Within HSE06 hybrid DFT, Ra2ZrO4 [I4/mmm] is found to have a calculated least direct gap of 4.76 eV, a density of 8.14 g/cm³ and an energy above competing phases of -14 meV/atom.
CBrN [Imm2] was studied in rVV10, where its mean electron effective mass equals 0.70 electron masses.
Within GGA-PBEsol, the (100) SrZnRhSn2 surface [P4/nmm] (9.1 Å thin film) is found to have a work function of 3.88 eV.
Within r2SCAN+U, BiNiO3 [P-1] (remark: without LO-TO splitting) is found to have a highest zone-center phonon frequency of 559 cm⁻¹.
ScCoSn [Pnma] was studied in r2SCAN meta-GGA, where its states at the Fermi level per eV per atom of its element (Sc 3d) equals 0.33, its states at the Fermi level per eV per atom of its element (Co 3d) equals 0.40, its states at the Fermi level per eV per atom of its element (Sn 5s) equals 0.007 and its states at the Fermi level per eV per atom of its element (Sn 5p) equals 0.15.
Within r2SCAN meta-GGA, KCu4AsS4 [P2_1] is found to have a hole mass (at 5° from [101]) of 1.5 m_e, a hole mass (along b) of 1.6 m_e and a hole mass (at 17° from [10−1]) of 4.5 m_e.
Ce3Pd3Bi4 [I-43d] was studied in r2SCAN+rVV10, where its net magnetic moment equals 0.08 μB per atom.
SrY(BO3)2 [C2/c] was studied in HSE06 hybrid DFT, where its calculated gap of one spin equals 7.08 eV.
Within HSE06 hybrid DFT, TiZr2Al [I4/mmm] is found to have a calculated band gap of 0.00 eV.
Within r2SCAN meta-GGA, YOsGeSi [P2_1/m] is found to have a wavelength (dip in reflectance) of 570 nm and a reflectance (dip in reflectance) of 39 %.
Within r2SCAN meta-GGA, ScTi5Fe6 [Immm] is found to have a resistivity times mean free path along worst axis of 22.7 ×10⁻¹⁶ Ω m².
Within HSE06 hybrid DFT, PdAuF5 [P-1] is found to have a calculated least direct gap of 2.00 eV.